| Compound | Space group | Theory | Result |
|---|---|---|---|
| Pd4GeSi | P-6m2 | PET-OMat-S (machine-learned potential) | unit cell volume 89.25 Å³; number of formula units Z 1 |
| PbVO3Cl | Pnma, #62 | DFT-PBEsol | cell volume (24 atoms) 376.3 Å³ |
| VSe2I2 | C2/m | DFT-r2SCAN | conventional cell volume (20 atoms) 630.2 Å³ |
| MnFeCoNi5 | Amm2, #38 | r2SCAN+rVV10 | volume of the unit cell 174.8 Å³; number of atoms in the cell 16 |
| RuReO4 | P2_1, #4 | DFT-PBEsol | volume of the conventional unit cell (Z = 2) 126.1 Å³ |
| PtIrF8 | C2, #5 | DFT-PBE | volume of the conventional unit cell 277.0 Å³; number of atoms in the cell 20; volume per atom 13.85 Å³ |
| KCr3Si2O9 | P6_3/mmc, #194 | DFT-r2SCAN | volume of the conventional unit cell 365.4 Å³; number of atoms in the cell 30 |
| In4GaPAs4 | I-4m2, #119 | AM05 | unit cell volume 542.7 Å³; number of formula units Z 2 |